DFT results

formula; symmetry; method; result
Na7Co2O6; C2/c; HSEsol; "cell volume 832.8 Å³; number of atoms in the cell 60"
tetragonal NbIrCo₂; P4/mmm; DFT (PBEsol); "cell volume 50.70 Å³; number of atoms in the cell 4"
Mg3Se2Te; P63mc; PET-OMAD-S+D3(BJ) (machine-learned potential); cell volume (Z = 2) 328.4 Å³
rhombohedral K₅HBr₄; R3̄m; DFT (PBEsol); "cell volume (hexagonal axes) 983.9 Å³; number of atoms in the cell 30"
rhombohedral titanium(IV) sulfide; R3̄m; r2SCAN+D3(BJ)+SOC; "cell volume (hexagonal axes, Z = 3) 177.2 Å³; volume per atom 19.69 Å³"
delafossite palladium cobalt oxide; -; HISS+SOC; "cell volume (hexagonal axes) 120.8 Å³; number of atoms in the cell 12"
orthorhombic CuZnSb; Cmcm; optPBE-vdW; "cell volume 242.4 Å³; number of atoms in the cell 12"
B20 PtAl; P2₁3; DFT (PBE); "cell volume 118.8 Å³; number of atoms in the cell 8; volume per atom 14.85 Å³"
tetragonal Cs₂PbCl₂Br₂; I4/mmm; DFT (r2SCAN); "cell volume 581.5 Å³; number of formula units Z 2"
L12 Co₃Al; -; OFR2; "cell volume 44.14 Å³; number of atoms in the cell 4"
GaZr3N5; P2/m; DFT (r2SCAN); "cell volume 243.0 Å³; number of formula units Z 2; volume per atom 13.50 Å³"
orthorhombic V₂SiO₄; Pnma; DFT (r2SCAN); "cell volume (28 atoms) 305.8 Å³; volume per atom 10.92 Å³"
orthorhombic CaAg₄P₂; Cmmm; DFT (PBEsol); "cell volume 247.5 Å³; number of formula units Z 2"
orthorhombic NiPS; Pca2₁; MACE-MPA-0 (machine-learned potential); cell volume (12 atoms) 172.3 Å³
tetragonal W₃B₂; P4/mbm; DFT (r2SCAN); cell volume (Z = 2) 114.6 Å³
rhombohedral HfNb; R3̄m; PET-OMAD-S (machine-learned potential); cell volume (hexagonal axes, 6 atoms) 118.0 Å³
rhombohedral Al₂SeS; R3m; PBE+D3; cell volume (hexagonal axes, 12 atoms) 282.0 Å³
NaCl-type lanthanum monoselenide; -; DFT (LDA); "cell volume (8 atoms) 214.0 Å³; volume per atom 26.75 Å³"
tetragonal TiV₂Ga₄; I4/mmm; r2SCAN+SOC; cell volume (14 atoms) 205.2 Å³
rhombohedral GeSiCSn; R3m; hybrid DFT (HSE06); "cell volume (hexagonal axes) 220.9 Å³; number of atoms in the cell 12; volume per atom 18.40 Å³"
Ba3Y; Cmmm; DFT (LDA); "cell volume 354.9 Å³; number of formula units Z 2; volume per atom 44.37 Å³"
Sn3Si5; P3m1; GFN1-xTB (tight binding); "cell volume 201.5 Å³; number of formula units Z 1"
InAl2As3; I-4m2; PET-OMAD-S (machine-learned potential); "cell volume 294.6 Å³; number of formula units Z 2; volume per atom 24.55 Å³"
cubic BZO; -; DFT (PBE); "cell volume (Z = 1) 76.01 Å³; volume per atom 15.20 Å³"